Compound & Space group & Method & Result \\
\hline
YSc$_{3}$InN$_{5}$ & Imm2, orthorhombic & DFT-PBEsol & unit cell volume (Z = 2) 242.2 Å³; volume per atom 12.11 Å³ \\
TlClBr$_{2}$ & P1, triclinic & r2SCAN+D3(BJ) & unit cell volume 251.1 Å³; number of atoms in the cell 8 \\
V$_{2}$IrBe$_{3}$ & R$\bar{3}$m, rhombohedral & DFT (r2SCAN) & unit cell volume (hexagonal axes, Z = 3) 197.1 Å³ \\
K$_{2}$GaBC$_{2}$ & C2/m, monoclinic & DFT (r2SCAN) & unit cell volume (24 atoms) 351.4 Å³ \\
Li$_{2}$AgScF$_{6}$ & R3, rhombohedral & DFT (r2SCAN) & unit cell volume (hexagonal axes) 353.7 Å³; number of formula units Z 3 \\
ZnMn$_{2}$F$_{6}$ & Immm, orthorhombic & r2SCAN+rVV10 & unit cell volume 197.1 Å³; number of formula units Z 2 \\
Ti$_{2}$PbSnO$_{6}$ & Pmm2, orthorhombic & SevenNet-l3i5 (machine-learned potential) & unit cell volume (10 atoms) 208.6 Å³; volume per atom 20.86 Å³ \\
Ni3Sn-type La$_{3}$Al & P6$_{3}$/mmc, hexagonal & DFT (r2SCAN) & unit cell volume 247.4 Å³; number of formula units Z 2; volume per atom 30.93 Å³ \\